First-principles data

compound	symmetry	method	result
CH3PbNO	Pnma	r²SCAN+D3(BJ)	cell volume V 391.6 Å³; number of formula units Z 4
ZnFe₂LiAs₂	P4mm	MACE-MPA-0 (machine-learned potential)	cell volume (6 atoms) 86.58 Å³; volume per atom 14.43 Å³
Ga3Al3P2Sb4	P3m1	r2SCAN	cell volume V 313.2 Å³; number of formula units Z 1; volume per atom 26.10 Å³
KZnP	P63/mmc	r2SCAN	cell volume V (6 atoms) 144.9 Å³